At the r2SCAN meta-GGA level, HfZr2C3 (P-3m1, no. 164) shows a mean phonon frequency (Hf) of 156 cm-1, a mean phonon frequency (Zr) of 220 cm-1 and a mean phonon frequency (C) of 540 cm-1.

At the r2SCAN with spin–orbit coupling level, hole carriers in ordered Sr0.75Ca0.25Se (P4/mmm, no. 123) shows a Seebeck coefficient at 900 K (doping 1e+18 per cm³) of 654 μV/K, a Seebeck coefficient at 900 K (doping 1e+19 per cm³) of 456 μV/K, a Seebeck coefficient at 900 K (doping 1e+20 per cm³) of 264 μV/K and a Seebeck coefficient at 900 K (doping 1e+21 per cm³) of 113 μV/K.

According to r2SCAN+rVV10, K2NaGdCl6 (Fm-3m, no. 225) has an energy above hull of 80 meV/atom, a cohesive energy of 3.91 eV/atom and a density of 2.66 g/cm³.

According to optPBE-vdW, Ca2PN3 (Cmce) has a volume of 13 Å³ per atom.

According to HSE06 with spin–orbit coupling, the junction between AlxGa1−xN (x = 0.0625) and In0.125Al0.5Ga0.375N grown on GaN(0001) (remark: this method failed a lab check: barrier for holes) has a hole barrier from the first layer into the second of 0.070 eV.

At the r2SCAN meta-GGA level, PbHg2ZnTe3S (Pmm2, no. 25) shows a mean electron effective mass of 0.19 electron masses.

At the r2SCAN meta-GGA level, Li9Al4Sn5 (P-3m1, no. 164) shows a nearest neighbours (Li–Li) of 2.67 Å, a nearest neighbours (Al–Sn) of 2.75 Å, a nearest neighbours (Li–Sn) of 2.85 Å and a nearest neighbours (Li–Al) of 2.91 Å.

According to r2SCAN meta-GGA, CrCoP (P-62m) has a states at the Fermi level per eV per atom of its element (Cr 3d) of 0.87, a states at the Fermi level per eV per atom of its element (Co 3d) of 0.91 and a states at the Fermi level per eV per atom of its element (P 3p) of 0.18.

At the r2SCAN meta-GGA level, Sc2PtCu (Fm-3m, no. 225) shows an interband ε2 (3 eV) of 4.3 and an interband ε2 (5 eV) of 11.

At the HSE06 hybrid DFT level, NiFeCl5 (C2/c, no. 15) shows a computed band gap of 2.4 eV.

At the HSE06 hybrid DFT level, copper(I) selenide (P43212, no. 96) shows a computed band gap of 1.3 eV. Experiment gives Cu2Se (phase not stated) a band gap of 1.4 eV.

At the r2SCAN shifted to the HSE06 gap level, lead hexaaluminate (P63/mmc, no. 194) shows a refractive index at 589 nm (across c) of 1.85 and a refractive index at 589 nm (along c) of 1.82.

At the PBE0 level, CsSrLaF6 (I4mm, no. 107) shows a computed band gap of 8.1 eV.

At the r2SCAN meta-GGA level, Hf3NbCN3 (Immm, no. 71) shows a density of 12.23 g/cm³, a mean distance to the nearest neighbour of 2.234 Å, a lattice constant a of 4.498 Å, a lattice constant b of 4.537 Å, a lattice constant c of 9.080 Å and a mean distance from the Nb site to its 6 nearest neighbours of 2.279 Å.

At the r2SCAN+rVV10 level, Cs4CuAgAs2 (C2/m, no. 12) (temperature: 300 K) shows a lattice thermal conductivity within one 100 nm grain (a) of 0.59 W/(m K), a lattice thermal conductivity within one 100 nm grain (b) of 0.60 W/(m K) and a lattice thermal conductivity within one 100 nm grain (c) of 0.68 W/(m K).

At the HSE06 hybrid DFT level, KGaSnS4 (I-4, no. 82) shows a computed band gap of 3.5 eV. In the lab, KGaSnS4 (cubic, Pa-3) shows a band gap of 2.1 eV.

According to HSE06 hybrid DFT, ordered Sr0.5Ca0.5As (P-62m, no. 189) has a computed band gap of 0.3 eV.

According to DFT (PBEsol), HfPt5Al (P4/mmm, no. 123) has a bulk modulus of 219 GPa.

At the r2SCAN with HSE06 band edges level, interstitial Li in AlF3 (P4/nmm) (in the growth that favours it most) (remark: further charges may be stable) shows a formation energy with Fermi level at valence band top (charge +1) of -6.17 eV.

At the r2SCAN+rVV10 with HSE06 band edges level, Dy on Sr's site in Sr3SiO (Pnma) (site 4c at 0.01 0.25 0.06, in the growth that favours it most) shows a formation energy with Fermi level at valence band top (charge +1) of 0.07 eV and a formation energy with Fermi level at valence band top (charge 0) of 0.77 eV.

According to r2SCAN meta-GGA, Rb4PbO4 (P-1) has an electron density of states mass of 0.52 m_e, an effective density of conduction states at 300 K of 9.5e+18 per cm³, a distance to the next conduction band of 0.98 eV, a hole mass of 10 m_e, a hole density of states mass of 7.7 m_e and an effective density of valence states at 300 K of 5.3e+20 per cm³.

At the r2SCAN meta-GGA level, C15 Au2Bi shows a states at the Fermi level of 0.21 per eV per atom.

At the r2SCAN meta-GGA level, Mg3Zr2NbN6 (C2/m) shows a volume of 11 Å³ per atom.

According to PBEsol+DMFT at 600 K with a fixed double counting, HfMnFe4 (F-43m) has a magnetic ions' share of the states at the poorer edge of the gap by DMFT, taken as 0 if there is no gap or a wide band sets it of 0.00 %.

At the r2SCAN+U level, ZnCoSnO4 (Imma, no. 74) (temperature: 300 K) shows a lattice thermal conductivity (a) of 19 W/(m K), a lattice thermal conductivity (b) of 25 W/(m K) and a lattice thermal conductivity (c) of 20 W/(m K).

According to r2SCAN+rVV10 with HSE06 band edges, a vanadium-on-Mg substitution in Mg2CdTe3 (Cc, no. 9) (lattice site 4a (0 0.08 0), growth environment most favourable for its incorporation) has a formation energy with Fermi level at valence band top (charge +3) of 0.87 eV, a formation energy with Fermi level at valence band top (charge +2) of 0.25 eV, a formation energy with Fermi level at valence band top (charge +1) of 0.01 eV, a formation energy with Fermi level at valence band top (charge 0) of 1.16 eV, a formation energy with Fermi level at valence band top (charge -1) of 3.90 eV and a formation energy with Fermi level at valence band top (charge -2) of 7.42 eV.

At the r2SCAN+rVV10 with HSE06 band edges level, an O-on-As substitution (O_As) in ordered In0.75Al0.25As (P-43m, no. 215) (in the growth limit that most favours this defect) (remark: further charges may be stable) shows a formation energy with Fermi level at valence band top (charge +1) of 2.71 eV, a formation energy with Fermi level at valence band top (charge 0) of 3.53 eV, a formation energy with Fermi level at valence band top (charge -1) of 4.22 eV and a formation energy with Fermi level at valence band top (charge -2) of 6.16 eV.

At the DFT (PBEsol) level, SrRh3P2 (201) (C2/m, no. 12) shows a work function of 2.3 eV.

At the HSE06 with spin–orbit coupling level, holes in RuIn3 (P42/mnm) shows a Seebeck coefficient at 600 K (doping 1e+18 per cm³) of 487 μV/K, a Seebeck coefficient at 600 K (doping 1e+19 per cm³) of 392 μV/K, a Seebeck coefficient at 600 K (doping 1e+20 per cm³) of 209 μV/K and a Seebeck coefficient at 600 K (doping 1e+21 per cm³) of 92 μV/K.

According to r2SCAN meta-GGA, NbRu6In5 (Cmmm, no. 65) has a plasma frequency of 4.11 eV, a rms Fermi velocity of 4.23 ×10⁵ m/s, a resistivity times mean free path of 13.4 ×10⁻¹⁶ Ω m², a lowest plasma frequency of 3.66 eV, a highest plasma frequency of 4.73 eV and a resistivity times mean free path along best axis of 10.7 ×10⁻¹⁶ Ω m².

At the r2SCAN shifted to the HSE06 gap level, Sc2TeO6 (P321) shows a refractive index at long wavelengths of 1.94, an electronic permittivity of 3.76, a refractive index at 589 nm of 1.97, a birefringence at long wavelengths of 0.032, a birefringence at 589 nm of 0.034 and a Abbe number of 42.

At the r2SCAN+rVV10 level, Nb3Au(100) (Pm-3n) on top of C(100) (Fd-3m) shows a shortest distance across of 2.36 Å and an interface dipole of -1.38 eV.